First-principles data

## rhombohedral Sc4AgZn3 (R-3m, No. 166)
DFT (r2SCAN) results
remark: metallic, and in good metals electrons carry most of the heat
Pugh ratio (K/G): 1.87
speed of longitudinal sound waves: 5.19 km s⁻¹
transverse elastic wave velocity vt: 2.90 km s⁻¹
average sound velocity: 3.23 km s⁻¹
Debye temperature: 361 K
amorphous limit of the lattice thermal conductivity: 0.86 W m⁻¹ K⁻¹

## triclinic C13H14N6O6 (P-1, No. 2)
r2SCAN+rVV10 results
N 2p electron count per atom (filled states): 3.3
N 2p-band center vs. VBM (occupied states): -5.19 eV

## monoclinic CaAc2CoO6 (P2_1/c, No. 14)
r2SCAN+U results
antiferromagnetic transition temperature: 1.4 K
magnetic ordering temperature in the mean-field approximation: 1.8 K
Curie-Weiss temperature θCW: -0.71 K
total magnon bandwidth W_mag: 1.4 meV
max. magnon speed: 0.55 km s⁻¹
min. magnon speed: 0.32 km s⁻¹

## non-crystalline In0.68Ge0.19Zn0.13O1.53
r2SCAN+rVV10 results
remark: a learned potential made the glass
constant-volume specific heat (harmonic approximation, 500 K): 0.456 J g⁻¹ K⁻¹
constant-volume specific heat (harmonic approximation, 600 K): 0.469 J g⁻¹ K⁻¹

## tetragonal MnIrZn2 (I4/mmm, No. 139)
DFT (r2SCAN) results
modulus of rigidity (G): 63.8 GPa
E-modulus: 169 GPa
Poisson ratio: 0.33
mass density: 11.4 g/cc
K: 161 GPa
universal elastic anisotropy (AU): 1.9

## rhombohedral EuAl2As2O7 (R32, No. 155)
DFT (r2SCAN) results
saturation magnetic polarisation Js: 0.45 T

## Chinese blue (BaCuSi4O10)
hybrid DFT (HSE06) results
calculated E_gap: 4.68 eV

## rhombohedral AcAlH6 (R-3m, No. 166)
DFT (r2SCAN) results
heat of formation: -0.44 eV atom⁻¹

## cubic UCu5 (F-43m, No. 216)
PET-MAD-S 1.6 (machine-learned potential) results
remark: without LO-TO splitting
maximum zone-center phonon frequency (no LO-TO splitting): 330 cm-1

## rhombohedral yttrium iodide (R-3, No. 148)
r2SCAN+rVV10 results
stiffness coefficient c15: -1.4 GPa

## monoclinic Sn2SiF8 (C2/m, No. 12)
r2SCAN+rVV10 shifted to the HSE06 gap results
refractive index extrapolated to infinite wavelength: 1.63
ε∞: 2.67
RI at 589 nm: 1.66
birefringence Δn at long wavelengths: 0.038
589 nm birefringence: 0.046
νd: 31

## Ca3Au2 (R-3)
DFT (r2SCAN) results
worst-axis resistivity scaling figure of merit ρ0 × λ: 28.2 ×10⁻¹⁶ Ω m²

## tetragonal Zn3Mn9O16 (P-4m2, No. 115)
r2SCAN+rVV10, with HSE06's ε∞ results
max. k_t²: 0.0 %
g33,max: 4.6 mV m/N
largest ratio of the squared effective piezoelectric coefficient e31,f to the absolute permittivity: 0.0 GPa
highest piezoelectric coupling k² for thickness-shear vibration: 0.1 %

## Sc5Co6Al (Cmmm)
DFT (r2SCAN) results
heat of formation: -0.31 eV atom⁻¹

## orthorhombic Mg3PdGa (Pmmn, No. 59)
DFT (r2SCAN) results
modulus of rigidity (G): 29.2 GPa
E-modulus: 76.4 GPa
Poisson ratio: 0.31
mass density: 4.42 g/cc
K: 65.1 GPa
universal elastic anisotropy (AU): 0.60

## orthorhombic SmNiSi2 (Cmcm, No. 63)
DFT (r2SCAN) results
cell volume per atom: 16.7 Å³/atom